## Ba2IrInN (P4/mmm)
r2SCAN+rVV10 results
modulus of the indium nuclear quadrupole coupling e²Qq/h: 22.5 MHz
frequency of the uppermost In NQR line: 3.74 MHz
nitrogen electric field gradient (Vzz): -5.30 ×10²¹ V/m²
modulus of the nitrogen nuclear quadrupole coupling e²Qq/h: 2.62 MHz
frequency of the uppermost N NQR line: 1.97 MHz

## BaAuZn2 (R3m)
r2SCAN meta-GGA results
formation energy from the elements: -0.4 eV/atom

## C18H16O5 (P-1)
r2SCAN+rVV10 results
average Bader volume of C: 9.7 Å^3
average Bader volume of H: 6.2 Å^3
average Bader volume of O: 14.7 Å^3

## WC (11-20) [P-6m2]/CaF2 (111) [Fm-3m] Schottky contact
r2SCAN+rVV10 with HSE06 band edges results
remark: this method failed a lab check: a barrier's change between two metals on one substrate
electron Schottky barrier: 2.84 eV
hole Schottky barrier: 6.65 eV

## BiPdF6 (Fm-3m)
r2SCAN meta-GGA results
magnetic moment on the palladium atom: 0.76 μB

## amorphous In66Sn23Al11 oxide
r2SCAN+rVV10 results
remark: a learned potential made the glass
minimum thermal conductivity at 300 K (Cahill-Pohl model): 0.93 W/(m·K)
high-temperature amorphous limit of thermal conductivity (Cahill–Pohl): 1.0 W/(m·K)
longitudinal sound speed cL: 5.19 km/s
transverse sound speed cT: 2.61 km/s

## Rb6Au2H3Br (C2/m)
r2SCAN meta-GGA results
bandgap (r2SCAN, SOC not included): 1.55 eV

## Mg2ZnIn (P4/mmm)
r2SCAN meta-GGA results
crystal density: 4.72 g/cm³

## scandium monogermanide (Cmcm)
r2SCAN meta-GGA results
maximum phonon energy: 34 meV

## TlAg2InTe4 (I-4)
r2SCAN+rVV10 results
E above hull: 48 meV/atom
cohesive energy (E_coh): 2.89 eV/atom
crystal density: 6.38 g/cm³
formation energy with SOC: -0.216 eV/atom

## Rb3CuI2 (Immm), under biaxial strain of +0.5% in the (001) plane
MACE-MPA-0 (machine-learned potential) results
energy difference ΔE with respect to the unstrained lattice: 0.117 meV/atom
mean in-plane normal stress in the tension-positive convention: 0.074 GPa

## CaBiO2Cl (P21/m), (001) facet, d_slab = 14.9 Å
HSE06 hybrid DFT results
surface ionization potential (IP): 5.5 eV

## amorphous Si50Al25Ti25 oxide
r2SCAN+rVV10 results
remark: a learned potential made the glass; this method failed its lab check; its conductivities tend to be low
Allen-Feldman thermal conductivity at 600 K: 1.11 W/(m·K)

## Fe3SnV2(PO4)6 (P1)
r2SCAN+U results
P–O nearest-neighbor distance: 1.51 Å
Fe–O nearest-neighbor distance: 1.92 Å
Sn–O nearest-neighbor distance: 1.97 Å
V–O nearest-neighbor distance: 2.08 Å

## PtSiGe (I-4)
DFT (PBEsol) results
near-Fermi-level density of states (DOS, window half-width ≈ 0.4 eV): 0.342 states/eV per atom
E − E(P4/nmm ordering): 15.42 meV/atom

## RbLuPo2 (R-3m)
r2SCAN+rVV10 shifted to the HSE06 gap results
calculated E_onset − Eg: 0.43 eV
optical absorption edge at 10 μm⁻¹ (direct transitions only): 2.63 eV
direct-transition absorption coefficient α(589 nm): 0.64 per μm
maximum theoretical PV efficiency for a 0.5-micrometer-thick absorber (direct absorption only): 14.6 %

## C12H9I2N3Pb (Cc), (20-1) surface, ending in H over H and C2I, from the bulk band edges
r2SCAN+rVV10 results
surface ionization potential (IP): 5.4 eV

## Cu2HgSiTe3Se (Cm)
HSE06 + SOC results
undoped electrical conductivity normalised by relaxation time τ (third principal axis, 300 K): 6.5e-06 ×10¹⁸ per Ω m s
undoped electrical conductivity normalised by relaxation time τ (third principal axis, 600 K): 0.0061 ×10¹⁸ per Ω m s
undoped electrical conductivity normalised by relaxation time τ (third principal axis, 900 K): 0.084 ×10¹⁸ per Ω m s

## platinum dibismuthide (P31m)
r2SCAN meta-GGA results
magnetic moment: 0.0 μB/atom

## alpha′-FeCo
r2SCAN meta-GGA results
shear modulus of elasticity: 119 GPa
Young's modulus: 297 GPa

## yttrium thiophosphate (I41/acd), 2p core orbital of sulfur, reference: 2H-TaS2, in space group 194
r2SCAN meta-GGA results
EB measured from E_VBM: 160.91 eV
ΔBE: 0.10 eV
initial-state CLS: -0.76 eV
screening contribution to ΔEB: 0.87 eV

## La2Pd4AgAl3 (P-4m2)
r2SCAN meta-GGA results
formation energy from the elements: -0.8 eV/atom

## MgTi2Sn (P4/mmm)
HSE12s results
calculated energy gap: 0.0 eV

## α-silver vanadium trioxide
r2SCAN+rVV10 results
crystal density: 5.06 g/cm³
energy above the convex hull of competing phases: 24 meV/atom
cohesive energy (E_coh): 5.19 eV/atom
experimental value: AgVO3 (orthorhombic): density 5200 kg/m³